## Hg2ZnS3 (Cmc21)
AMSET without the carriers' screening of phonons (r²SCAN's bands fitted to HSE06's, with spin-orbit coupling) results
mobility of electrons at 600 K by AMSET: 117 cm²/(V s)
peak power factor with electrons at 600 K by AMSET: 3.1 μW/(cm K²)
Seebeck coefficient with 10¹⁹ electrons per cm³ at 600 K by AMSET: -143 μV/K
peak figure of merit with electrons at 600 K for an assumed lattice: 0.16
mobility of electrons at 600 K by AMSET along the second-best axis: 119 cm²/(V s)
rate at which polar phonons scatter electrons in the pure crystal at 600 K: 103.9 per ps

## In2GaAlSiTe4 (P-3m1)
AMSET without the carriers' screening of phonons (r²SCAN's bands fitted to HSE06's, with spin-orbit coupling) results
mobility of electrons at 600 K by AMSET: 83 cm²/(V s)
peak power factor with electrons at 600 K by AMSET: 21.9 μW/(cm K²)
Seebeck coefficient with 10¹⁹ electrons per cm³ at 600 K by AMSET: -352 μV/K
peak figure of merit with electrons at 600 K for an assumed lattice: 0.81
mobility of electrons at 600 K by AMSET along the second-best axis: 111 cm²/(V s)
rate at which polar phonons scatter electrons in the pure crystal at 600 K: 46.9 per ps